DFT results

Calculations on Sr2AlGeAs in P21/m with MACE-MPA-0 (machine-learned potential) yield a unit cell volume (10 atoms) of 299.5 Å³.
With r2SCAN+SOC, we obtain for PdGa2 in Fm-3m a unit cell volume of 207.3 Å³ and a number of atoms in the cell of 12.